{"compound": "tetragonal ScPt₂Zn₂", "space_group": "P4/mmm", "method": "optPBE-vdW", "energy of formation [eV/atom]": -0.71}
{"compound": "Sc3PdAg2", "space_group": "P4/mmm", "method": "r²SCAN", "nearest neighbours (Sc–Pd) [Å]": 2.87, "nearest neighbours (Sc–Ag) [Å]": 2.95}
{"compound": "tetragonal Y₂Pd₉Te", "space_group": "P4/mmm", "system": "point defect Bi_Y, sublattice concentration 1/4", "method": "r²SCAN", "substitution energy [eV]": 2.69}
{"compound": "P6₃/mmc GaS(0001) grown on P3̄m1 MgO₂H₂(0001)", "method": "r2SCAN+rVV10", "work of separation [J/m²]": 0.225, "shortest distance across [Å]": 2.43, "interface dipole [eV]": 0.115}
{"compound": "hexagonal Y₂Ru₃Si", "space_group": "P6₃/mmc", "method": "r²SCAN", "magnetisation [T]": 0.21, "spin polarisation at Fermi level [%]": -15}
{"compound": "monoclinic MnSn(PO₄)₂", "space_group": "P2₁/m", "method": "r2SCAN+U", "electrons per atom (filled shells, P 3p)": 1.1, "band centre from the valence band top (filled shells, P 3p) [eV]": -6.60, "electrons per atom (filled shells, O 2p)": 5.0, "band centre from the valence band top (filled shells, O 2p) [eV]": -4.45}
{"compound": "monoclinic SrGaWO₅", "space_group": "C2/c", "method": "r2SCAN+U shifted to the HSE06 gap", "calculated onset above band gap [eV]": 0.22, "onset of direct absorption at 10 per μm [eV]": 1.59, "efficiency of an ideal solar cell 0.5 μm thick by direct absorption [%]": 24.2}
{"compound": "tetragonal Mg₂AgGa₂", "space_group": "P4/mbm", "method": "r²SCAN", "resistivity times mean free path along worst axis [×10⁻¹⁶ Ω m²]": 15.9}
{"compound": "Ba4Nb2TcO12", "space_group": "R3m", "method": "r²SCAN", "energy above hull [meV/atom]": 7, "cohesive energy [eV/atom]": 6.13, "density [g/cm³]": 6.30}
{"compound": "HfRh3Ge2", "space_group": "P63/mmc", "method": "r²SCAN", "energy of formation [eV/atom]": -0.78}
{"compound": "In2Se3", "space_group": "Cc", "system": "self-trapped hole", "method": "r2SCAN+rVV10", "remark": "no self-trapped carrier was found", "trapping energy [eV]": 0.00}
{"compound": "tetragonal SrC₂", "space_group": "I4/mmm", "method": "r2SCAN shifted to the HSE06 gap", "onset of direct absorption at 1 per μm [eV]": 3.89, "calculated onset above band gap [eV]": 0.94, "onset of direct absorption at 10 per μm [eV]": 4.46, "direct absorption at 589 nm [per μm]": 0.00, "efficiency of an ideal solar cell 0.5 μm thick by direct absorption [%]": 0.1}